{"formula": "triclinic N4 Nb1 V1 Zr2", "sg": "P1, No. 1", "xc": "HSE06", "near-Fermi-level density of states (DOS, window half-width ≈ 0.4 eV) [states/eV per atom]": 0.171}
{"formula": "tetragonal Ag12 Cu1 In3", "sg": "P4/mmm, No. 123", "case": "+2.4% strain applied along the [110] axis", "xc": "PET-OMAD-S (machine-learned potential)", "ΔE vs. the undeformed cell [meV per atom]": 2.030, "uniaxial stress (tension positive) [GPa]": 1.376}
{"formula": "kamchatkite KCu3O(SO4)2Cl", "sg": "Pnma, No. 62", "xc": "r2SCAN", "enthalpy of formation [eV/atom]": -1.3}
{"formula": "triclinic C6H12O2", "sg": "P-1, No. 2", "case": "chlorine incorporated on the oxygen sublattice, Wyckoff 2i, x = 0.37, y = 0.2, z = 0.49, at equilibrium with the decomposition phases", "xc": "r²SCAN+rVV10 with HSE06 band edges", "formation energy for E_F in the middle of the band gap [eV]": 2.23}
{"formula": "Rb2GdYSe4", "sg": "P-3m1", "xc": "HSE06", "calculated direct band gap [eV]": 2.79}
{"formula": "trigonal Al6 As1 N1 P4", "sg": "P3m1, No. 156", "xc": "GFN1-xTB (tight binding)", "mean atomic volume [Å³/atom]": 20}
{"formula": "Sb8Se3S9", "sg": "P-1", "case": "(01-1) surface", "xc": "r²SCAN+rVV10", "surface energy per unit area [J m⁻²]": 0.3}
{"formula": "MgTiPt2", "sg": "Fm-3m", "xc": "r2SCAN", "bulk modulus B_0 [GPa]": 171}
{"formula": "monoclinic Au1 I3 Rb1", "sg": "C2/m, No. 12", "xc": "r²SCAN+rVV10", "stiffness coefficient c46 [GPa]": -2.6}
{"formula": "cubic Pt7 Rh1", "sg": "Fm-3m, No. 225", "xc": "r2SCAN", "local magnetic moment on Rh [μB]": 0.80}
{"formula": "tetragonal Ca1 Rh1 Ru1 Si2", "sg": "I-4m2, No. 119", "xc": "r2SCAN", "main component V_zz of the EFG tensor at Ca [×10²¹ V/m²]": -2.85, "η_Q(Ca)": 0.00, "absolute value of the nuclear quadrupole coupling constant of calcium [MHz]": 2.81, "highest-frequency Ca NQR line [MHz]": 0.603, "main component V_zz of the EFG tensor at Ru [×10²¹ V/m²]": 3.71, "η_Q(Ru)": 0.00}
{"formula": "trigonal Hg4 Mg2 S1 Se5", "sg": "P3m1, No. 156", "case": "under biaxial strain of -2% in the (0001) plane", "xc": "r2SCAN", "ΔE vs. the undeformed cell [meV per atom]": 5.934, "average in-plane stress (tensile positive) [GPa]": -1.681}